PtGaO4 (I41md)
functional: r2SCAN meta-GGA
formation energy relative to the convex hull: 34 meV per atom
cohesive energy (E_coh): 4.46 eV/atom
DOS(EF): 0.14 per eV per atom
γ_bare: 2.04 mJ/(mol K²)
density: 8.74 g/cm3
ΔEf with SOC: -1.170 eV/atom